Calculated properties

Task: estimate the r²SCAN result for tetragonal Ca2YAg3 (space group #123).
Answer: elastic constant (C11) 68.6 GPa, elastic constant (C12) 37.7 GPa, elastic constant (C13) 35.7 GPa, elastic constant (C33) 72.2 GPa, elastic constant (C44) 20.0 GPa and elastic constant (C66) 24.5 GPa